Formula & Case & Functional & Seebeck coefficient at 900 K (doping 1e+18 per cm³) [μV/K] & Seebeck coefficient at 900 K (doping 1e+19 per cm³) [μV/K] & Seebeck coefficient at 900 K (doping 1e+20 per cm³) [μV/K] \\
\hline
9R perovskite BaO$_3$Si & conduction electrons & r2SCAN + SOC & -539 & -342 & -162 \\